Calculated properties

Zr2N2Se [P63/mmc] by DFT-r2SCAN -> percent change in lattice parameter a per 1% change in volume 0.31, linear strain along c (%) per 1% increase in volume 0.38
Al3SbAs2 [I-4m2] by DFT-PBEsol -> polycrystalline shear wave velocity 2.996 km/s, θD from the mean sound velocity 340.2 K
melt-quenched amorphous La-Al-Ba-O (cation ratio La:Al:Ba = 61:29:10) by r2SCAN+rVV10 (remark: a learned potential made the glass; this method failed its lab check; its conductivities tend to be low) -> Allen–Feldman thermal conductivity κAF at T = 100 K 0.395 W/(m·K), Allen–Feldman thermal conductivity κAF at T = 150 K 0.519 W/(m·K), Allen–Feldman thermal conductivity κAF at T = 200 K 0.601 W/(m·K), Allen–Feldman thermal conductivity κAF at T = 250 K 0.655 W/(m·K), Allen–Feldman thermal conductivity κAF at T = 400 K 0.736 W/(m·K), Allen–Feldman thermal conductivity κAF at T = 500 K 0.759 W/(m·K)
Cu2Si2As3P [C2] by DFT-r2SCAN -> ε2^inter(0.5 eV) 48, ε2^inter(0.75 eV) 21, ε2^inter(1 eV) 12, ε2^inter(1.25 eV) 8.7, ε2^inter(1.5 eV) 9.3, ε2^inter(2 eV) 2.6
Ca4IrSn [C2/c] by DFT-r2SCAN -> absorption cross section per unit volume of a small sphere in water from 400 to 700 nm 22 μm²/μm³, absorption cross section per unit volume of a small sphere in water from 700 to 1350 nm 6.8 μm²/μm³
P6/mmm NbB2(11-20) on Fdd2 TiP2S6(110) by r2SCAN+rVV10 with HSE06 band edges (remark: this method failed a lab check: a barrier's change between two metals on one substrate) -> electron injection barrier 1.07 eV, hole injection barrier 1.26 eV
stannite Cu2ZnSiTe4, (110) surface plane, ZnSiTe2 termination above Cu2Te2, from the bulk band edges by DFT-HSE06 -> surface electron affinity χ 4.10 eV
La2PtSe [P63/mmc] by r2SCAN+rVV10 -> ε2^inter(3 eV) 5.0, ε2^inter(5 eV) 8.9